Calculated properties

- SrB4O7 (Pmn21): MS2 formation energy -2.68 eV per atom [measured: formation enthalpy = -3332.6 kJ/mol (orthorhombic, 298 K)]
- CuGa3As2Te2 (No. 5): r²SCAN+rVV10 formation energy -0.34 eV per atom
- trizinc dinitride (No. 194): HSE06 formation energy 0.08 eV per atom [measured: Zn3N2 (cubic, Ia-3): formation enthalpy = -23 kJ/mol, or -0.0477 eV/atom]
- Mg6MnGa2 (No. 8): r2SCAN formation energy -0.04 eV per atom
- Sc2TiInC (No. 123): r2SCAN formation energy -0.72 eV per atom
- Na2PtZrO5 (No. 62): r2SCAN formation energy -2.10 eV per atom
- ZrAgAl2 (No. 123): r2SCAN formation energy -0.39 eV per atom
- NaLiUS3 (No. 11): r2SCAN formation energy -1.67 eV per atom
- Ca8Pd2Pt (No. 8): r2SCAN formation energy -0.47 eV per atom
- TiSnPtTe6 (No. 156): optB88-vdW formation energy -0.37 eV per atom
- Li2NiSi3 (No. 194): r2SCAN formation energy -0.34 eV per atom
- HfZn3 (No. 63): r2SCAN formation energy -0.24 eV per atom
- Lu1.8Sc0.2Si2O7 (No. 12), configurationally random alloy: r2SCAN formation energy -3.48 eV per atom
- YTi2Fe3 (No. 123): HSE06 formation energy 0.31 eV per atom
- Ag3VO4 (C2/c): PBEsol formation energy -1.10 eV per atom
- Hf3C2 (No. 127): PET-OMat-S (machine-learned potential) formation energy -0.35 eV per atom
- Tl3YSn2Se6 (No. 12): r²SCAN+rVV10 formation energy -0.82 eV per atom
- NaZnPbSb (F-43m): r2SCAN formation energy -0.02 eV per atom
- A15 Nb3Pt (Pm-3n): HSE06 (remark: doubtful: it includes the strain energy of another functional's geometry) formation energy -0.51 eV per atom
- zinc diazide (No. 5): HSE06 formation energy 0.47 eV per atom [measured: Zn(N3)2 (phase not stated): formation enthalpy = 52 kcal/mol (298.15 K)]
- SrIrInGa (No. 160): r2SCAN formation energy -0.52 eV per atom
- Ta8Nb2Ni (No. 12): PET-OMat-S (machine-learned potential) formation energy -0.02 eV per atom
- LiTlCaO3 (P21/m): r2SCAN formation energy -1.85 eV per atom
- Li2MgSiS4 (No. 31): r2SCAN formation energy -1.34 eV per atom
- Pb3HgSSe3 (No. 8): HSE06 formation energy -0.49 eV per atom
- NbWSe4 (No. 10): r²SCAN+rVV10 formation energy -0.65 eV per atom
- TlInP2Se6 (No. 2): optB88-vdW formation energy -0.26 eV per atom
- PrNi5 (No. 191): vdW-DF3-opt2 formation energy -0.29 eV per atom [measured: formation enthalpy = -161 kJ/mol (298 K, aluminium solution calorimetry)]
- Y8RhPt5 (No. 82): r2SCAN formation energy -1.10 eV per atom
- Ba2Ga2Sn3 (No. 12): r2SCAN formation energy -0.56 eV per atom
- In5AlP6 (P-4m2): r2SCAN formation energy -0.43 eV per atom
- BaAgCuSe2 (No. 67): r²SCAN+SOC formation energy -1.00 eV per atom